Calculations on the (10-10) surface of ZnWN2 (P63mc, No. 186) (terminated by ZnWN2 over ZnWN2) with r2SCAN meta-GGA yield a tensile surface stress averaged over directions of 2.9 N/m. Calculations on NaCaUBr6 (P-31c, No. 163) with r2SCAN+U yield a field gradient Vzz (Na) of 0.038 ×10²¹ V/m², a field gradient's asymmetry (Na) of 0.00, a quadrupole coupling size (Na) of 0.096 MHz, a highest NQR line (Na) of 0.048 MHz, a field gradient Vzz (Ca) of 0.24 ×10²¹ V/m² and a field gradient's asymmetry (Ca) of 0.00. With r2SCAN shifted to the HSE06 gap, we obtain for RbNpTiO5 (C2/c, No. 15) a calculated onset above band gap of 0.25 eV, an onset of direct absorption at 10 per μm of 3.11 eV, a direct absorption at 589 nm of 0.00 per μm and an efficiency of an ideal solar cell 0.5 μm thick by direct absorption of 4.7 %. Calculations on BaC8 (Fddd) with r2SCAN meta-GGA yield a width of hyperbolic range of 0.00 eV and a mean interband ε2 from 800 to 2500 nm of 13.